Simulation summary

At the PBEsol on HSE06 bands with spin–orbit coupling level, chalcopyrite ZnSnN2 [I-42d] shows an electron mobility at 300 K (mean over directions) of 2399 cm²/(V s), an electron mobility at 300 K (in the basal plane) of 2397 cm²/(V s), an electron mobility at 300 K (along c) of 2403 cm²/(V s), a hole mobility at 300 K (mean over directions) of 65.23 cm²/(V s), a hole mobility at 300 K (in the basal plane) of 65.22 cm²/(V s) and a hole mobility at 300 K (along c) of 65.23 cm²/(V s). As measured, ZnSnN2 (amorphous) has an electron mobility of 0.988 cm²/(V s) (film, Hall mobility, n-type, annealed at 300 °C, X-ray amorphous with 5-10 nm crystallites, Hall effect). As measured, ZnSnN2 (phase not stated) has an electron mobility of 10 cm²/(V s) (highest obtained, unintentionally n-type, defective film on yttria-stabilized zirconia) and an electron mobility of 0.998 cm²/(V s) (film, nanostructure, 5.5e+17 carriers per cm³, nanocrystalline, annealed at 300 C in Ar).